When PbCl2-type BaBr$_2$ is calculated with HSE06 hybrid DFT, the unit cell volume is 419.5 Å³ and the number of formula units Z is 4.

We ran r2SCAN meta-GGA on FePd13 [C2/m] and found that its cell volume V (Z = 2) is 425.6 Å³ and its volume per atom is 15.20 Å³.

We ran r2SCAN+D3(BJ) on cubic CaH$_2$ [Fm$\bar{3}$m, cubic] and found that its cell volume (Z = 4) is 156.7 Å³.

We ran PET-OMat-S (machine-learned potential) on HfZr3Zn2Al6 [R3m] and found that its volume of the conventional unit cell (hexagonal axes) is 624.9 Å³ and its number of formula units Z is 3.

When PbCl4 [C2/c] is calculated with HSE06+D3(BJ), the volume of the unit cell (Z = 4) is 604.3 Å³ and the volume per atom is 30.22 Å³.

When orthorhombic CuNi$_2$Ta$_4$ [Cmmm, orthorhombic] is calculated with EAM (force field), the unit-cell volume is 209.1 Å³ and the number of formula units Z is 2.

When monoclinic AlGaO$_6$Zn$_3$ [Pm, monoclinic] is calculated with DFT (PBE), the cell volume V is 247.1 Å³, the number of formula units Z is 2 and the volume per atom is 11.23 Å³.

When orthorhombic MgO$_6$Ta$_2$ [Imm2, orthorhombic] is calculated with WC, the unit cell volume is 217.7 Å³ and the number of atoms in the cell is 18.

We ran DFT (PBE) on trigonal CGe$_2$ [P3m1, trigonal] and found that its unit-cell volume is 92.98 Å³, its number of formula units Z is 2 and its volume per atom is 15.50 Å³.

We ran revTPSS on karrooite (MgO$_5$Ti$_2$) and found that its cell volume V is 367.4 Å³ and its number of formula units Z is 4.

We ran r2SCAN meta-GGA on monoclinic In$_3$S$_2$Te$_2$ [C2/m, monoclinic] and found that its unit cell volume (Z = 2) is 375.5 Å³ and its volume per atom is 26.82 Å³.

We ran r2SCAN+rVV10 on cubic Ba$_4$S [Pm$\bar{3}$m, cubic] and found that its volume of the unit cell (Z = 1) is 257.6 Å³.

We ran SevenNet-l3i5 (machine-learned potential) on YIn2AlO6 [R3] and found that its volume of the conventional unit cell (hexagonal axes) is 366.1 Å³, its number of atoms in the cell is 30 and its volume per atom is 12.20 Å³.

When C15 ZrCo2 [Fd-3m] is calculated with revPBE+D3, the cell volume V (24 atoms) is 313.9 Å³.

When AgVNO5 [P21/m] is calculated with r2SCAN+U+rVV10, the volume of the unit cell is 399.0 Å³ and the number of atoms in the cell is 32.

When α-CTa$_2$ is calculated with PET-MAD-S 1.6 (machine-learned potential), the volume of the conventional unit cell (Z = 1) is 41.48 Å³ and the volume per atom is 13.83 Å³.